Simulation summary

We ran SevenNet-l3i5 (machine-learned potential) on Ir6Zn3Al2Ga (Immm) and found that its cell volume (Z = 2) is 334.1 Å³. We ran DFT (r2SCAN) on Ir3RhAl4 (I4/mmm) and found that its cell volume is 213.8 Å³ and its number of atoms in the cell is 16. We ran r2SCAN+U on MgVO3 (Pnma) and found that its cell volume (Z = 4) is 190.6 Å³. When LiMg3Ge8 (R-3m) is calculated with vdW-DF2, the cell volume (hexagonal axes, Z = 3) is 824.4 Å³. When Hf2TiO6 (Immm) is calculated with DFT (PBEsol), the cell volume (Z = 2) is 181.6 Å³. We ran PET-MAD-S 1.6+D3(BJ) (machine-learned potential) on Al2Te3 (I4_1md) and found that its cell volume (Z = 4) is 691.1 Å³ and its volume per atom is 34.56 Å³. We ran r2SCAN+rVV10 on ZrCo2P2 (P-3m1) and found that its cell volume is 69.08 Å³ and its number of atoms in the cell is 5. When Ta5Ru (P4/mmm) is calculated with DFT (r2SCAN), the cell volume is 103.1 Å³ and the number of formula units Z is 1.